TiNbTa4C6 in C2/m by r2SCAN+SOC => cell volume V 263.3 Å³, number of atoms in the cell 24, volume per atom 10.97 Å³
LaCrAs2 in P4/nmm by DFT (PBE) => cell volume V 172.6 Å³, number of atoms in the cell 8
indium orthoniobate in P2/c by r2SCAN+D4 => cell volume V (12 atoms) 144.1 Å³, volume per atom 12.01 Å³
AlLa3Y2 in P4/mmm by DFT (PBEsol) => cell volume V (6 atoms) 185.6 Å³, volume per atom 30.94 Å³
Sm2YAu3Sb4 in I-42d by r2SCAN meta-GGA => cell volume V (40 atoms) 990.8 Å³
AgPbI3 in Cmc21 by PET-OMAD-S+D3(BJ) (machine-learned potential) => cell volume V 709.5 Å³, number of atoms in the cell 20
TiNb2Ir4Al in R-3m by DFT (PBEsol) => cell volume V (hexagonal axes, Z = 3) 363.6 Å³
Pt2CuAl6 in P-3m1 by r2SCAN meta-GGA => cell volume V (9 atoms) 150.4 Å³
Fr3CuAg2As2 in C2/m by DFT (PBEsol) => cell volume V 512.7 Å³, number of atoms in the cell 16
ScPtCuGa in F-43m by DFT (PBEsol) => cell volume V 241.8 Å³, number of atoms in the cell 16
calcium subnitride in R-3m by r2SCAN meta-GGA => cell volume V (hexagonal axes, Z = 3) 216.8 Å³
Hf2Ta6Si3Ge in C2 by r2SCAN meta-GGA => cell volume V 401.1 Å³, number of atoms in the cell 24, volume per atom 16.71 Å³
In2BiP in P-4m2 by r2SCAN meta-GGA => cell volume V 126.6 Å³, number of atoms in the cell 4, volume per atom 31.64 Å³
HfSnB in R-3m by r2SCAN meta-GGA => cell volume V (hexagonal axes) 298.4 Å³, number of formula units Z 6
YZnIn in C2/m by r2SCAN meta-GGA => cell volume V 270.7 Å³, number of atoms in the cell 12, volume per atom 22.56 Å³
In5Sn4Bi in P4/mmm by r2SCAN meta-GGA => cell volume V 273.0 Å³, number of atoms in the cell 10, volume per atom 27.30 Å³